First-principles data

r2SCAN+rVV10 predicts that Tl2CaNpS4 [#10] has a total spin moment of 0.00 μB per formula unit.

r2SCAN gives Mn2CoGa [#216] a total spin moment of 1.9 μB/formula unit.

r2SCAN+rVV10 gives MoPt2Se4Te2 [#8] (remark: another spin order may be lower) a net magnetic moment of 1.01 μB/formula unit.

HSE06 gives Ga4Hf3Te8 [#166] a net magnetic moment of 0.00 μB/formula unit.